DFT results

According to GGA-PBE, La2Co2AlB2 (C2/c) has a magnetic moment per formula unit of 0.00 μB.

According to r²SCAN, rhombohedral Ca$_2$Rh$_3$Sb (R-3m) has a magnetic moment per formula unit of 0.00 μB.

At the PW91 level, monoclinic FeCoB$_2$ (P2$_1$/m) (remark: other calculations of this phase find no net moment) shows a magnetic moment per formula unit of 1.01 μB.

According to r²SCAN, cubic RhCu (Pm-3m) (remark: another spin order may be lower) has a magnetic moment per formula unit of 1.17 μB.

At the r2SCANh level, monoclinic In$_5$P$_3$Te$_3$ (Cm) shows a magnetic moment per formula unit of 0.00 μB.

According to PBE+rVV10L, MoNiSi (F-43m) (remark: another spin order may be lower) has a magnetic moment per formula unit of 1.58 μB.

At the OFR2 level, rhombohedral Ti$_3$VO$_6$ (R3) shows a magnetic moment per formula unit of 1.0 μB.

According to r²SCAN, tetragonal Ti$_4$CN$_3$ (I4/mmm) has a magnetic moment per formula unit of 0.00 μB.

At the r²SCAN level, hexagonal LaFeNi$_4$ (P6/mmm) shows a magnetic moment per formula unit of 4.22 μB.

According to GGA-PBEsol, tetragonal ZrCoGa$_5$ (P4/mmm) has a magnetic moment per formula unit of 0.00 μB.

According to rVV10, orthorhombic TaMoCo$_3$Al$_3$ (Pmm2) (remark: another spin order may be lower) has a magnetic moment per formula unit of 2.07 μB.

According to r²SCAN, tetragonal SeBr$_2$ (P4$_2$/mnm) has a magnetic moment per formula unit of 0.00 μB.

At the r²SCAN level, orthorhombic Nb$_2$Be$_2$Al (Fdd2) shows a magnetic moment per formula unit of 0.00 μB.

At the r2SCAN+rVV10 level, rhombohedral Th$_2$CSb (R-3m) shows a magnetic moment per formula unit of 0.00 μB.

At the GGA-PBEsol level, monoclinic BaV$_3$O$_8$ (P2$_1$/m) (remark: other calculations of this phase find no net moment) shows a magnetic moment per formula unit of 1.00 μB.

According to r²SCAN, SrLaFe (Cmcm) (remark: another spin order may be lower) has a magnetic moment per formula unit of 1.87 μB.